{"compound": "monoclinic Ba₂W₂N₅", "space_group": "C2/m", "method": "r2SCAN meta-GGA", "bulk over shear modulus": 2.00, "longitudinal sound speed [km/s]": 4.71, "transverse sound speed [km/s]": 2.58, "mean sound speed [km/s]": 2.87, "Debye temperature [K]": 334, "minimum lattice thermal conductivity [W/(m K)]": 0.83}
{"compound": "Y3FeNi8", "space_group": "R-3m", "method": "r2SCAN meta-GGA", "remark": "metallic, and in good metals electrons carry most of the heat", "bulk over shear modulus": 2.42, "longitudinal sound speed [km/s]": 5.32, "transverse sound speed [km/s]": 2.74, "mean sound speed [km/s]": 3.07, "Debye temperature [K]": 376, "minimum lattice thermal conductivity [W/(m K)]": 1.0}
{"compound": "monoclinic Na₂RuO₃", "space_group": "C2/c", "method": "r2SCAN meta-GGA", "bulk over shear modulus": 1.68, "longitudinal sound speed [km/s]": 6.28, "transverse sound speed [km/s]": 3.62, "mean sound speed [km/s]": 4.01, "Debye temperature [K]": 536, "minimum lattice thermal conductivity [W/(m K)]": 1.5}
{"compound": "La2Rh2Al", "space_group": "Cmce", "method": "r2SCAN meta-GGA", "remark": "metallic, and in good metals electrons carry most of the heat", "bulk over shear modulus": 4.88, "longitudinal sound speed [km/s]": 3.72, "transverse sound speed [km/s]": 1.49, "mean sound speed [km/s]": 1.69, "Debye temperature [K]": 179, "minimum lattice thermal conductivity [W/(m K)]": 0.47}
{"compound": "Y3NiIr", "space_group": "C2/m", "method": "r2SCAN meta-GGA", "remark": "metallic, and in good metals electrons carry most of the heat", "bulk over shear modulus": 3.47, "longitudinal sound speed [km/s]": 3.71, "transverse sound speed [km/s]": 1.69, "mean sound speed [km/s]": 1.91, "Debye temperature [K]": 200, "minimum lattice thermal conductivity [W/(m K)]": 0.49}
{"compound": "monoclinic CuNbO₃", "space_group": "C2/m", "method": "r2SCAN meta-GGA", "bulk over shear modulus": 2.08, "longitudinal sound speed [km/s]": 4.16, "transverse sound speed [km/s]": 2.25, "mean sound speed [km/s]": 2.51, "Debye temperature [K]": 312, "minimum lattice thermal conductivity [W/(m K)]": 0.84}
{"compound": "orthorhombic YCo₃Si₂", "space_group": "Imma", "method": "r2SCAN meta-GGA", "remark": "metallic, and in good metals electrons carry most of the heat", "bulk over shear modulus": 1.54, "longitudinal sound speed [km/s]": 7.13, "transverse sound speed [km/s]": 4.20, "mean sound speed [km/s]": 4.66, "Debye temperature [K]": 585, "minimum lattice thermal conductivity [W/(m K)]": 1.5}
{"compound": "cubic BaTiF₆", "space_group": "Fm3̄m", "method": "r2SCAN meta-GGA", "bulk over shear modulus": 2.98, "longitudinal sound speed [km/s]": 4.80, "transverse sound speed [km/s]": 2.31, "mean sound speed [km/s]": 2.60, "Debye temperature [K]": 275, "minimum lattice thermal conductivity [W/(m K)]": 0.66}
{"compound": "cubic Pt₃Al₇", "space_group": "Im3̄m", "method": "r2SCAN meta-GGA", "remark": "metallic, and in good metals electrons carry most of the heat", "bulk over shear modulus": 2.09, "longitudinal sound speed [km/s]": 5.44, "transverse sound speed [km/s]": 2.94, "mean sound speed [km/s]": 3.28, "Debye temperature [K]": 382, "minimum lattice thermal conductivity [W/(m K)]": 0.96}
{"compound": "monoclinic Ba₃Au₂Zn₄", "space_group": "C2/m", "method": "r2SCAN meta-GGA", "remark": "metallic, and in good metals electrons carry most of the heat", "bulk over shear modulus": 3.63, "longitudinal sound speed [km/s]": 2.75, "transverse sound speed [km/s]": 1.23, "mean sound speed [km/s]": 1.39, "Debye temperature [K]": 136, "minimum lattice thermal conductivity [W/(m K)]": 0.31}
{"compound": "monoclinic Ca₈ZnSn₂", "space_group": "C2/m", "method": "r2SCAN meta-GGA", "remark": "metallic, and in good metals electrons carry most of the heat", "bulk over shear modulus": 1.75, "longitudinal sound speed [km/s]": 4.01, "transverse sound speed [km/s]": 2.28, "mean sound speed [km/s]": 2.54, "Debye temperature [K]": 236, "minimum lattice thermal conductivity [W/(m K)]": 0.47}
{"compound": "cubic LaCo₃Cr₄O₁₂", "space_group": "Im3̄", "method": "r²SCAN+U", "bulk over shear modulus": 2.07, "longitudinal sound speed [km/s]": 7.80, "transverse sound speed [km/s]": 4.23, "mean sound speed [km/s]": 4.72, "Debye temperature [K]": 653, "minimum lattice thermal conductivity [W/(m K)]": 2.0}